Computed values

We ran DFT (PBEsol) on AgAl (#123) and found that its density of states within about 0.2 eV of the Fermi energy is 0.362 states/eV per atom, its mean magnitude of the group velocity on the Fermi surface is 9.803 10⁵ m/s, its direction-averaged Drude plasma frequency is 8.339 eV, its ωp (basal plane) is 8.269 eV, its free-carrier plasma energy in the c direction is 8.477 eV and its mean ρ0 × λ over crystal directions is 8.069 10⁻¹⁶ Ω m².